Task: estimate the PET-MAD-S 1.6 (machine-learned potential) result for Hg2MgSTe2 (P3m1).
Answer: conventional cell volume (6 atoms) 187.1 Å³

Task: estimate the vdW-DF2 result for ErSi (Cmcm).
Answer: conventional cell volume (8 atoms) 176.8 Å³

Task: estimate the DFT (PBEsol) result for Zn5Gd (P6/mmm).
Answer: conventional cell volume 98.87 Å³ and number of formula units Z 1

Task: estimate the PET-OMat-S (machine-learned potential) result for NiPt4Co (P4/mmm).
Answer: conventional cell volume 84.76 Å³, number of atoms in the cell 6 and volume per atom 14.13 Å³

Task: estimate the r2SCAN meta-GGA result for ZrHfCd2N4 (P2/m).
Answer: conventional cell volume 102.2 Å³ and number of formula units Z 1

Task: estimate the rigid-ion Morse (force field) result for ilmenite-type ZnSiO3.
Answer: conventional cell volume (hexagonal axes) 272.1 Å³, number of atoms in the cell 30 and volume per atom 9.069 Å³

Task: estimate the vdW-DF-cx result for Te2ICl (R3m).
Answer: conventional cell volume (hexagonal axes) 387.4 Å³, number of atoms in the cell 12 and volume per atom 32.28 Å³

Q: What does r2SCAN meta-GGA give for Rh5Mg2SiB2 (P4/mbm)?
A: The conventional cell volume (Z = 2) is 247.2 Å³.